{"compound": "Nb3PtS8", "space_group": "P-3m1, no. 164", "method": "vdW-DF2", "unit cell volume [Å³]": 261.1, "number of formula units Z": 1, "volume per atom [Å³]": 21.76}
{"compound": "NbIr3", "space_group": "Pm-3m", "method": "r2SCAN-L", "unit cell volume [Å³]": 60.36, "number of atoms in the cell": 4}
{"compound": "LaAg3Zn", "space_group": "Cm", "method": "BEEF-vdW", "volume of the conventional unit cell (10 atoms) [Å³]": 223.7}
{"compound": "cesium thiocyanate", "space_group": "Pnma, no. 62", "method": "revTPSS", "cell volume V [Å³]": 447.2, "number of formula units Z": 4}
{"compound": "CdHgTe2", "space_group": "Cm, no. 8", "method": "GGA-PBEsol", "conventional cell volume [Å³]": 820.9, "number of formula units Z": 6, "volume per atom [Å³]": 34.21}
{"compound": "SnSbF", "space_group": "P-6m2", "method": "PBE+D3(BJ)", "unit cell volume (Z = 1) [Å³]": 60.83}
{"compound": "W4Se5S3", "space_group": "Cm, no. 8", "method": "PET-MAD-S 1.6+D3(BJ) (machine-learned potential)", "conventional cell volume [Å³]": 474.5, "number of formula units Z": 2}
{"compound": "ZrBe5", "space_group": "P6/mmm", "method": "r2SCAN+rVV10", "volume of the unit cell (6 atoms) [Å³]": 62.22, "volume per atom [Å³]": 10.37}
{"compound": "YIrH6", "space_group": "R-3m, no. 166", "method": "r²SCAN", "unit cell volume (hexagonal axes) [Å³]": 200.6, "number of formula units Z": 3}
{"compound": "cuprous selenide", "space_group": "P-3m1, no. 164", "method": "GGA-PBEsol", "unit cell volume (6 atoms) [Å³]": 97.02}
{"compound": "Mn6Co5Ni", "space_group": "Immm, no. 71", "method": "SevenNet-0 (machine-learned potential)", "volume of the conventional unit cell [Å³]": 296.3, "number of atoms in the cell": 24}
{"compound": "AgBrCl", "space_group": "C2/m", "method": "r2SCAN+rVV10", "volume of the unit cell [Å³]": 296.8, "number of atoms in the cell": 12, "volume per atom [Å³]": 24.73}
{"compound": "V2MoMn", "space_group": "F-43m, no. 216", "method": "r²SCAN", "unit cell volume [Å³]": 207.8, "number of atoms in the cell": 16}
{"compound": "rock-salt PbSe", "space_group": "Fm-3m", "method": "PBEsol+SOC", "conventional cell volume [Å³]": 225.7, "number of atoms in the cell": 8, "volume per atom [Å³]": 28.22}
{"compound": "In2GeHfO7", "space_group": "Cm, no. 8", "method": "MACE-MPA-0 (machine-learned potential)", "volume of the unit cell (Z = 2) [Å³]": 321.7}
{"compound": "niobium oxytrifluoride", "space_group": "Cm, no. 8", "method": "r2SCAN+rVV10", "cell volume [Å³]": 128.1, "number of formula units Z": 2}
{"compound": "ZrNi4Sn", "space_group": "F-43m, no. 216", "method": "GGA-PBEsol", "unit cell volume (24 atoms) [Å³]": 319.3}
{"compound": "ZrVGe", "space_group": "I4/mmm, no. 139", "method": "GGA-PBEsol", "unit cell volume (12 atoms) [Å³]": 197.9}
{"compound": "YFe2AsF4", "space_group": "C2/m, no. 12", "method": "r2SCAN+U", "unit-cell volume (Z = 2) [Å³]": 281.0, "volume per atom [Å³]": 17.56}
{"compound": "Y3PdLiAg", "space_group": "I4/mmm", "method": "BEEF-vdW", "unit cell volume (24 atoms) [Å³]": 569.1}
{"compound": "Ru6Cu2IrCo6", "space_group": "Cm, no. 8", "method": "GGA-PBEsol", "remark": "not the ground state", "unit cell volume [Å³]": 361.7, "number of formula units Z": 2}
{"compound": "LaIr3", "space_group": "R-3m, no. 166", "method": "PET-MAD-S 1.6 (machine-learned potential)", "volume of the unit cell (hexagonal axes) [Å³]": 672.1, "number of atoms in the cell": 36}
{"compound": "LiMgAl2", "space_group": "I4/mmm, no. 139", "method": "r²SCAN", "conventional cell volume [Å³]": 140.6, "number of atoms in the cell": 8, "volume per atom [Å³]": 17.58}
{"compound": "SnGe3", "space_group": "P-3m1", "method": "r²SCAN", "volume of the unit cell [Å³]": 206.5, "number of formula units Z": 2, "volume per atom [Å³]": 25.81}